First-principles data

VFe₂Ir (F4̄3m) was studied in DFT (r2SCAN), where its cell volume V (16 atoms) equals 206.1 Å³ and its volume per atom equals 12.88 Å³. cubic K2SiF6 (Fm-3m) was studied in DFT (LDA), where its cell volume V (Z = 4) equals 476.7 Å³. geikielite (magnesium metatitanate) was studied in SevenNet-l3i5 (machine-learned potential), where its cell volume V (hexagonal axes) equals 316.4 Å³, its number of atoms in the cell equals 30 and its volume per atom equals 10.55 Å³. Ga₄BiSb₃ (P4̄3m) was studied in DFT (r2SCAN), where its cell volume V (8 atoms) equals 236.9 Å³. Within DFT (LDA), SrAg₂Se₂ (I4/mmm) is found to have a cell volume V of 217.1 Å³ and a number of formula units Z of 2. Within hybrid DFT (HSE06), La₃Hg₂ (I4/mmm) is found to have a cell volume V (10 atoms) of 315.6 Å³. Within DFT-PBEsol, Ag₃In₂BiO₆ (C2/m) is found to have a cell volume V (24 atoms) of 376.6 Å³. Within vdW-DF2, TaW₄Mo (Cmm2) is found to have a cell volume V (Z = 2) of 208.1 Å³. zinc-blende cadmium(II) sulfide (F4̄3m) was studied in Stillinger-Weber (force field), where its cell volume V (Z = 4) equals 198.7 Å³ and its volume per atom equals 24.83 Å³. zinc-blende aluminium phosphide was studied in PBE+D3(BJ), where its cell volume V equals 162.5 Å³ and its number of formula units Z equals 4. As2O2BrI (P4mm) was studied in PBE+D3(BJ), where its cell volume V (6 atoms) equals 113.0 Å³. Nb₂VSi₆ (C222) was studied in DFT-PBEsol, where its cell volume V (18 atoms) equals 248.3 Å³ and its volume per atom equals 13.80 Å³. Within DFT-PBEsol, Hg2Cd3S3Se2 (R3m) is found to have a cell volume V (hexagonal axes) of 792.8 Å³, a number of formula units Z of 3 and a volume per atom of 26.43 Å³. Within DFT (r2SCAN), RbLi₂SbBr₆ (R3̄) is found to have a cell volume V (hexagonal axes) of 1038 Å³, a number of formula units Z of 3 and a volume per atom of 34.61 Å³. Within DFT (r2SCAN), Y₂CoCuGa₂ (Pmc2₁) is found to have a cell volume V of 223.0 Å³, a number of atoms in the cell of 12 and a volume per atom of 18.58 Å³. Within DFT-PBE, PtBiTe (P2₁3) is found to have a cell volume V of 308.3 Å³ and a number of atoms in the cell of 12. Within DFT (r2SCAN), PdPt₁₅Se₁₆ (Fmmm) is found to have a cell volume V of 2772 Å³ and a number of atoms in the cell of 128. Within DFT (r2SCAN), VNbCN (R3m) is found to have a cell volume V (hexagonal axes) of 119.9 Å³ and a number of atoms in the cell of 12. TaNb14Sn (P4/mmm) was studied in DFT (r2SCAN), where its cell volume V (16 atoms) equals 292.3 Å³. K₄TeSe (P4/mmm) was studied in HISS+SOC, where its cell volume V equals 249.9 Å³, its number of formula units Z equals 1 and its volume per atom equals 41.65 Å³. YRhOsS₅ (C2/m) was studied in r2SCAN+rVV10, where its cell volume V equals 1146 Å³, its number of atoms in the cell equals 64 and its volume per atom equals 17.90 Å³. Within SOGGA11, VTi₂Si₂C₅ (P3m1) is found to have a cell volume V of 117.1 Å³ and a number of formula units Z of 1. Within GFN1-xTB (tight binding), In₃BP₄ (Amm2) is found to have a cell volume V of 363.8 Å³ and a number of formula units Z of 2. Within DFT (r2SCAN), Ti2B (R3m) is found to have a cell volume V (hexagonal axes, 18 atoms) of 238.6 Å³ and a volume per atom of 13.26 Å³.